Rb3TaS4 in I-43m was studied in DFT-r2SCAN, where its unit-cell volume equals 525.9 Å³ and its number of atoms in the cell equals 16. beryllium niobium oxide (Be₂Nb₂O₇) in No. 2 was studied in DFT-HSE06, where its unit-cell volume equals 253.2 Å³, its number of formula units Z equals 2 and its volume per atom equals 11.51 Å³. VW₂ intermetallic in No. 12 was studied in r²SCAN+rVV10, where its unit-cell volume equals 178.3 Å³ and its number of atoms in the cell equals 12. Within DFT-r2SCAN, KSnSe₂S in No. 2 is found to have a unit-cell volume (10 atoms) of 308.1 Å³. Within MACE-MPA-0+D3(BJ) (machine-learned potential), GaTiTaO6 in P42nm is found to have a unit-cell volume (Z = 2) of 195.3 Å³. calcium titanium selenide (CaTi₄Se₈) in No. 166 was studied in DFT-r2SCAN, where its unit-cell volume (hexagonal axes) equals 948.9 Å³ and its number of formula units Z equals 3. Within SevenNet-0+D3(BJ) (machine-learned potential), SrZn₂Cl₄F₂ in No. 12 is found to have a unit-cell volume (18 atoms) of 385.6 Å³. fcc Cu was studied in DFT-PBE, where its unit-cell volume equals 48.07 Å³ and its number of atoms in the cell equals 4. Within DFT-PBE, HfTiCu intermetallic in No. 63 is found to have a unit-cell volume (Z = 8) of 410.6 Å³. Within DFT-HSE06, MgAu2CoC in P4/mmm is found to have a unit-cell volume of 73.49 Å³ and a number of formula units Z of 1. Within DFT-r2SCAN, Sr5MnBi3O in P4/nmm is found to have a unit-cell volume (Z = 2) of 618.6 Å³ and a volume per atom of 30.93 Å³. Within DFT-PBEsol, Li3PtPd8 in R-3m is found to have a unit-cell volume (hexagonal axes, 36 atoms) of 593.2 Å³. PtSiC in F-43m was studied in DFT (LDA), where its unit-cell volume equals 157.9 Å³ and its number of atoms in the cell equals 12. Zr₂MoCN₂ in No. 156 was studied in DFT-PBEsol, where its unit-cell volume (6 atoms) equals 68.10 Å³. iron silicide (Fe₅Si₃) in No. 229 was studied in DFT-r2SCAN, where its unit-cell volume equals 165.8 Å³, its number of atoms in the cell equals 16 and its volume per atom equals 10.36 Å³. Within r²SCAN+rVV10, SnSF₂ in No. 187 is found to have a unit-cell volume (Z = 3) of 234.6 Å³. Within DFT-r2SCAN, LaSc₂In₂ intermetallic in No. 127 is found to have a unit-cell volume (10 atoms) of 253.7 Å³. Sc3Ge6SbTe12 in P-1 was studied in r²SCAN+rVV10, where its unit-cell volume (22 atoms) equals 638.7 Å³ and its volume per atom equals 29.03 Å³. yttrium titanium nitride (Y₂TiN₃) in No. 71 was studied in DFT-r2SCAN, where its unit-cell volume equals 153.0 Å³ and its number of atoms in the cell equals 12. Within PET-MAD-S 1.6 (machine-learned potential), Sn₂AsI in No. 166 is found to have a unit-cell volume (hexagonal axes, 12 atoms) of 373.8 Å³ and a volume per atom of 31.15 Å³. beta-SnS in No. 63 was studied in DFT-PBEsol, where its unit-cell volume (Z = 4) equals 183.6 Å³. indium gallium scandium antimonide (InGa₅ScSb₇) in No. 160 was studied in revPBE0+SOC, where its unit-cell volume (hexagonal axes, 42 atoms) equals 1309 Å³ and its volume per atom equals 31.18 Å³. NiAuPbSn intermetallic in No. 156 was studied in DFT-r2SCAN, where its unit-cell volume (Z = 1) equals 82.48 Å³ and its volume per atom equals 20.62 Å³. scandium tin selenide (Sc₂SnSe₄) in No. 12 was studied in DFT-r2SCAN, where its unit-cell volume (14 atoms) equals 371.8 Å³.